Computed values

orthorhombic platinum monogermanide
functional: DFT (LDA)
unit cell volume: 128.1 Å³
number of atoms in the cell: 8

triclinic SrAs₂SeS₃ [P1, No. 1]
functional: PET-OMAD-S (machine-learned potential)
unit cell volume (Z = 1): 185.3 Å³
volume per atom: 26.47 Å³

monoclinic Zr₄Co₂In₄Pb [P2/m, No. 10]
functional: DFT (r2SCAN)
unit cell volume (11 atoms): 226.9 Å³

trigonal W₂S₂SeTe [P3m1, No. 156]
functional: r2SCAN+D3(BJ)
unit cell volume: 121.1 Å³
number of formula units Z: 1

triclinic PdPtI₄ [P1̄, No. 2]
functional: r2SCAN+rVV10
unit cell volume: 395.9 Å³
number of formula units Z: 2

orthorhombic AcBS₃ [Pna2₁, No. 33]
functional: DFT (r2SCAN)
unit cell volume: 458.8 Å³
number of formula units Z: 4

rhombohedral Zr₅CN₄ [R3̄m, No. 166]
functional: DFT (PBEsol)
unit cell volume (hexagonal axes): 359.7 Å³
number of formula units Z: 3

tetragonal Cs₂GeF₄Br₂ [I4/mmm, No. 139]
functional: DFT (LDA)
unit cell volume: 461.2 Å³
number of formula units Z: 2

orthorhombic TaNb₂V₂ [Cmcm, No. 63]
functional: HSE12
remark: doubtful: it relaxed to a cell whose proportions differ from the given one's by over 8%
unit cell volume: 321.8 Å³
number of atoms in the cell: 20
volume per atom: 16.09 Å³

trigonal B₃Al₃As₂Sb₄ [P3m1, No. 156]
functional: DFT (PBEsol)
unit cell volume: 258.9 Å³
number of atoms in the cell: 12

YHfN2 [R-3m]
functional: DFT (r2SCAN)
unit cell volume (hexagonal axes, Z = 3): 154.6 Å³

NiAuSn8 [C222]
functional: DFT (PBEsol)
unit cell volume: 469.7 Å³
number of atoms in the cell: 20
volume per atom: 23.49 Å³

monoclinic Mn₃PdPt₂Ni₆ [C2/m, No. 12]
functional: hybrid DFT (HSE06)
remark: doubtful: the cell isn't fully relaxed
unit cell volume: 323.4 Å³
number of atoms in the cell: 24

tetragonal Pb₂GeSi [P4̄m2, No. 115]
functional: SevenNet-0 (machine-learned potential)
unit cell volume (4 atoms): 130.6 Å³
volume per atom: 32.64 Å³

cubic PbZrO3 [Pm-3m]
functional: DFT (r2SCAN)
unit cell volume (5 atoms): 72.07 Å³
volume per atom: 14.41 Å³

VRh4Zn2Sn [P4/mmm]
functional: DFT (r2SCAN)
unit cell volume: 113.8 Å³
number of formula units Z: 1
volume per atom: 14.23 Å³

orthorhombic Au₃Sb [Pmmn, No. 59]
functional: DFT (r2SCAN)
unit cell volume: 168.8 Å³
number of formula units Z: 2

monoclinic HfNbIr₂O₈ [C2/m, No. 12]
functional: SevenNet-0 (machine-learned potential)
unit cell volume (24 atoms): 284.3 Å³

chalcopyrite AgAlS2 [I-42d]
functional: BLYP
unit cell volume (16 atoms): 365.4 Å³
volume per atom: 22.84 Å³

hexagonal BNbC₂ [P6₃mc, No. 186]
functional: DFT (PBE)
unit cell volume (8 atoms): 83.18 Å³

orthorhombic carbon dioxide (CO₂) [Pbcn, No. 60]
functional: vdW-DF3-opt2
unit cell volume (Z = 4): 169.1 Å³

SmCoSn2 [Cmcm]
functional: DFT (PBE)
unit cell volume (32 atoms): 712.6 Å³
volume per atom: 22.27 Å³

tetragonal fluorine (F) [I4/m, No. 87]
functional: r2SCAN+rVV10
unit cell volume: 236.1 Å³
number of atoms in the cell: 16

monoclinic BiOsSb₁₄Te₂₄ [Cm, No. 8]
functional: r2SCAN+rVV10
unit cell volume (80 atoms): 2579 Å³

rhombohedral K₂Sn₂O₃
functional: MACE-MPA-0 (machine-learned potential)
unit cell volume (hexagonal axes, Z = 3): 482.6 Å³

cubic K₂AuI [Fm3̄m, No. 225]
functional: rSCAN
unit cell volume: 562.6 Å³
number of formula units Z: 4

tetragonal BaVN₂ [P4/nmm, No. 129]
functional: HISS
unit cell volume: 119.6 Å³
number of atoms in the cell: 8

rhombohedral InGaN₂ [R3m, No. 160]
functional: PET-OMAD-S (machine-learned potential)
unit cell volume (hexagonal axes): 161.2 Å³
number of formula units Z: 3

SrLaF5 [C2/c]
functional: PET-MAD-S 1.6 (machine-learned potential)
unit cell volume: 419.3 Å³
number of atoms in the cell: 28

RuRhCo2 [P3m1]
functional: DFT (PBEsol)
unit cell volume (4 atoms): 48.49 Å³
volume per atom: 12.12 Å³

monteponite (cadmium(II) oxide)
functional: r2SCAN+rVV10
unit cell volume: 103.0 Å³
number of formula units Z: 4

Ag2SiSe3 [Cmc21]
functional: hybrid DFT (HSE06)
unit cell volume: 601.6 Å³
number of atoms in the cell: 24